Simulation summary

With DFT (r2SCAN), we obtain for triclinic Ni₄Co₂U₃ (P1̄) a volume of the unit cell (18 atoms) of 256.0 Å³.
Calculations on Mg2Cd3Se5 (R3m) with DFT (PBEsol) yield a volume of the unit cell (hexagonal axes) of 819.8 Å³ and a number of formula units Z of 3.
Calculations on orthorhombic Mn₂Co₂MgO₈ (Imm2) with r2SCAN+U yield a volume of the unit cell of 264.7 Å³ and a number of atoms in the cell of 26.
Calculations on tetragonal TiZrSr₂O₆ (I4/m) with rigid-ion Morse (force field) yield a volume of the unit cell of 261.9 Å³ and a number of formula units Z of 2.
Calculations on RbCd2BO3Cl2 (R32) with DFT (PBEsol) yield a volume of the unit cell (hexagonal axes, 27 atoms) of 674.7 Å³.
With PET-MAD-S 1.6 (machine-learned potential), we obtain for tetragonal WNbTaC₃ (I4mm) a volume of the unit cell of 131.0 Å³ and a number of formula units Z of 2.
With DFT (PBEsol), we obtain for Ru3Pt (Imm2) a volume of the unit cell (Z = 2) of 109.8 Å³ and a volume per atom of 13.72 Å³.
Calculations on trigonal RhCdTlBr₆ (P312) with hybrid DFT (HSE06) yield a volume of the unit cell of 301.7 Å³, a number of formula units Z of 1 and a volume per atom of 33.53 Å³.